DFT results

Au3Zn2 in Fdd2, #43 by r2SCAN => energy above the hull (EAH) 5 meV atom⁻¹, crystal binding energy relative to isolated atoms 2.84 eV atom⁻¹, density of states at the Fermi level 0.22 per eV per atom, unenhanced Sommerfeld coefficient γ 2.55 mJ/(mol K²), crystal density 14.85 g/cm³, energy of formation including the spin-orbit interaction -0.205 eV atom⁻¹
Co4FeHf5 in P4/mmm, #123 by r2SCAN => energy above the hull (EAH) 11 meV atom⁻¹, crystal binding energy relative to isolated atoms 5.90 eV atom⁻¹, density of states at the Fermi level 0.41 per eV per atom, unenhanced Sommerfeld coefficient γ 9.8 mJ/(mol K²), crystal density 12.41 g/cm³, energy of formation including the spin-orbit interaction -0.369 eV atom⁻¹
InAl4S7 in Pmn21 by r2SCAN => lattice vibrational entropy at 50 K 36 J/(mol K), lattice vibrational entropy at 100 K 103 J/(mol K), lattice vibrational entropy at 200 K 224 J/(mol K), lattice vibrational entropy at 298 K 319 J/(mol K), lattice vibrational entropy at 600 K 511 J/(mol K), lattice vibrational entropy at 1000 K 660 J/(mol K)
amorphous Ga24Sb9Se67 by r2SCAN+rVV10 (remark: a learned potential made the glass) => S_vib(300 K) 4.88 k_B per atom, E_ZPE 26.3 meV atom⁻¹
O6Ru2Sr in P6_3/mcm, #193 by PBEsol+DMFT => Sommerfeld coefficient 12.348 mJ/(mol K²)
Ca2MnN3 in P-1 by PBEsol+DMFT => Sommerfeld coefficient 11.322 mJ/(mol K²)
Fe4Pd5Rh in C2/m, #12 by r2SCAN => energy above the hull (EAH) 53 meV atom⁻¹, crystal binding energy relative to isolated atoms 4.58 eV atom⁻¹, density of states at the Fermi level 0.80 per eV per atom, unenhanced Sommerfeld coefficient γ 18.9 mJ/(mol K²), crystal density 10.23 g/cm³
GaNi3 in I4/mmm, #139 by PBEsol+DMFT => Sommerfeld coefficient 15.272 mJ/(mol K²) [experimental value: GaNi3 (Cu3Au type, Pm-3m): Sommerfeld coefficient 24 mJ/(mol K²)]
Ca4MgPd5 in P4/mmm, #123 by r2SCAN => energy above the hull (EAH) 36 meV atom⁻¹, crystal binding energy relative to isolated atoms 3.70 eV atom⁻¹, density of states at the Fermi level 0.34 per eV per atom, unenhanced Sommerfeld coefficient γ 8.0 mJ/(mol K²), crystal density 5.85 g/cm³
Pd3PtS4 in Fmmm by PBEsol => average linear CTE at 300 K 3.557 ppm/K, Grüneisen parameter at 300 K 0.606, constant-pressure heat capacity at 300 K 174.64 J/(mol K), entropy at 298.15 K 224.72 J/(mol K)
Pd2Cu5Si in Pbam by r2SCAN => energy above the hull (EAH) 58 meV atom⁻¹, crystal binding energy relative to isolated atoms 4.24 eV atom⁻¹, density of states at the Fermi level 0.30 per eV per atom, unenhanced Sommerfeld coefficient γ 5.60 mJ/(mol K²), crystal density 9.31 g/cm³
Ba2Zn2Ga3 in C2/m by r2SCAN => energy above the hull (EAH) 87 meV atom⁻¹, crystal binding energy relative to isolated atoms 2.60 eV atom⁻¹, density of states at the Fermi level 0.56 per eV per atom, unenhanced Sommerfeld coefficient γ 9.17 mJ/(mol K²), crystal density 5.44 g/cm³